Simulation summary

According to r2SCAN, tetragonal Na₄NpO₅ (space group I4/m) (at 300 K) has a phonon frequency below which 50% of the heat is carried for a grain size of 100 nm of 72 1/cm and a phonon frequency below which 90% of the heat is carried for a grain size of 100 nm of 437 1/cm.